Calculated properties

With r²SCAN, we obtain for Be2CuAlTe4 (I-42m) a unit cell volume (16 atoms) of 400.1 Å³ and a volume per atom of 25.01 Å³.